DFT results

| Formula | Space group | Theory | Result |
|---|---|---|---|
| Hf$_{2}$TiPdN | P4/mmm, #123 | DFT-r2SCAN | ε$_{2}$^inter(3 eV) 12; ε$_{2}$^inter(5 eV) 9.8 |
| BaMgAu$_{2}$ | R-3m, #166 | DFT-r2SCAN | ε$_{2}$^inter(3 eV) 4.0; ε$_{2}$^inter(5 eV) 4.7 |
| W₂MoMnB₄ | Pmm2 | DFT-r2SCAN | ε$_{2}$^inter(0.5 eV) 65; ε$_{2}$^inter(0.75 eV) 52; ε$_{2}$^inter(1 eV) 46; ε$_{2}$^inter(1.25 eV) 35; ε$_{2}$^inter(1.5 eV) 30; ε$_{2}$^inter(2 eV) 23 |
| YNi2GeP | I4mm | DFT-r2SCAN | ε$_{2}$^inter(3 eV) 11; ε$_{2}$^inter(5 eV) 8.6 |
| LaMgRu2Ge2 | P4mm | DFT-r2SCAN | ε$_{2}$^inter(0.5 eV) 1.4; ε$_{2}$^inter(0.75 eV) 0.87; ε$_{2}$^inter(1 eV) 12; ε$_{2}$^inter(1.25 eV) 19; ε$_{2}$^inter(1.5 eV) 23; ε$_{2}$^inter(2 eV) 18 |
| BaMg$_{2}$AuGe | I4mm, #107 | DFT-r2SCAN | ε$_{2}$^inter(3 eV) 11; ε$_{2}$^inter(5 eV) 5.8 |
| HfZr4Ru5 | P4/mmm | DFT-r2SCAN | ε$_{2}$^inter(3 eV) 19; ε$_{2}$^inter(5 eV) 14 |
| Y$_{4}$Ni$_{3}$Ga$_{16}$ | P4/mmm, #123 | DFT-r2SCAN | ε$_{2}$^inter(0.5 eV) 59; ε$_{2}$^inter(0.75 eV) 51; ε$_{2}$^inter(1 eV) 47; ε$_{2}$^inter(1.25 eV) 41; ε$_{2}$^inter(1.5 eV) 37; ε$_{2}$^inter(2 eV) 31 |
| MgPt$_{2}$In$_{3}$ | Pmc2$_{1}$, #26 | DFT-r2SCAN | ε$_{2}$^inter(0.5 eV) 130; ε$_{2}$^inter(0.75 eV) 76; ε$_{2}$^inter(1 eV) 46; ε$_{2}$^inter(1.25 eV) 34; ε$_{2}$^inter(1.5 eV) 26; ε$_{2}$^inter(2 eV) 20 |
| Ba$_{3}$Ni$_{2}$P$_{4}$ | C2/m, #12 | DFT-r2SCAN | ε$_{2}$^inter(3 eV) 6.9; ε$_{2}$^inter(5 eV) 7.8 |
| Y$_{3}$Cu$_{2}$Ga$_{7}$ | Cmmm, #65 | DFT-r2SCAN | ε$_{2}$^inter(0.5 eV) 49; ε$_{2}$^inter(0.75 eV) 45; ε$_{2}$^inter(1 eV) 40; ε$_{2}$^inter(1.25 eV) 37; ε$_{2}$^inter(1.5 eV) 30; ε$_{2}$^inter(2 eV) 19 |
| Ca5Pd6Ge6 | Im-3m | DFT-r2SCAN | ε$_{2}$^inter(3 eV) 9.5; ε$_{2}$^inter(5 eV) 5.8 |
| PdCu$_{5}$Ge$_{2}$ | Pbam, #55 | DFT-r2SCAN | ε$_{2}$^inter(0.5 eV) 84; ε$_{2}$^inter(0.75 eV) 43; ε$_{2}$^inter(1 eV) 33; ε$_{2}$^inter(1.25 eV) 26; ε$_{2}$^inter(1.5 eV) 15; ε$_{2}$^inter(2 eV) 7.7 |
| Zr$_{3}$Bi | P2$_{1}$/m, #11 | DFT-r2SCAN | ε$_{2}$^inter(0.5 eV) 65; ε$_{2}$^inter(0.75 eV) 49; ε$_{2}$^inter(1 eV) 34; ε$_{2}$^inter(1.25 eV) 28; ε$_{2}$^inter(1.5 eV) 23; ε$_{2}$^inter(2 eV) 19 |
| SrMgPd2Si2 | P-3m1 | DFT-r2SCAN | ε$_{2}$^inter(3 eV) 5.7; ε$_{2}$^inter(5 eV) 6.7 |
| HfVMo | Imma, #74 | DFT-r2SCAN | ε$_{2}$^inter(3 eV) 21; ε$_{2}$^inter(5 eV) 11 |
| ScTaGe | P4/nmm, #129 | DFT-r2SCAN | ε$_{2}$^inter(3 eV) 16; ε$_{2}$^inter(5 eV) 7.4 |
| ordered YTe$_{0.75}$S$_{0.25}$ | R-3m, #166 | r²SCAN+rVV10 | ε$_{2}$^inter(0.5 eV) 52; ε$_{2}$^inter(0.75 eV) 22; ε$_{2}$^inter(1 eV) 38; ε$_{2}$^inter(1.25 eV) 17; ε$_{2}$^inter(1.5 eV) 8.3; ε$_{2}$^inter(2 eV) 3.2 |
| MgTiCo₂ | P4/mmm | DFT-r2SCAN | ε$_{2}$^inter(3 eV) 17; ε$_{2}$^inter(5 eV) 8.6 |
| Sr$_{2}$PdZn | R3m, #160 | r²SCAN+rVV10 | ε$_{2}$^inter(3 eV) 3.5; ε$_{2}$^inter(5 eV) 1.9 |
| Ti$_{5}$CrRu$_{4}$ | P4/mmm, #123 | DFT-r2SCAN | ε$_{2}$^inter(0.5 eV) 41; ε$_{2}$^inter(0.75 eV) 25; ε$_{2}$^inter(1 eV) 18; ε$_{2}$^inter(1.25 eV) 18; ε$_{2}$^inter(1.5 eV) 20; ε$_{2}$^inter(2 eV) 36 |
| NbCuGe | I4/mmm, #139 | DFT-r2SCAN | ε$_{2}$^inter(0.5 eV) 41; ε$_{2}$^inter(0.75 eV) 53; ε$_{2}$^inter(1 eV) 41; ε$_{2}$^inter(1.25 eV) 29; ε$_{2}$^inter(1.5 eV) 25; ε$_{2}$^inter(2 eV) 20 |
| Mg$_{6}$IrAg$_{2}$ | P-3m1, #164 | DFT-r2SCAN | ε$_{2}$^inter(0.5 eV) 58; ε$_{2}$^inter(0.75 eV) 58; ε$_{2}$^inter(1 eV) 28; ε$_{2}$^inter(1.25 eV) 24; ε$_{2}$^inter(1.5 eV) 26; ε$_{2}$^inter(2 eV) 18 |
| Y$_{3}$PdIn$_{3}$Si$_{2}$ | P-62m, #189 | DFT-r2SCAN | ε$_{2}$^inter(0.5 eV) 31; ε$_{2}$^inter(0.75 eV) 12; ε$_{2}$^inter(1 eV) 19; ε$_{2}$^inter(1.25 eV) 23; ε$_{2}$^inter(1.5 eV) 25; ε$_{2}$^inter(2 eV) 22 |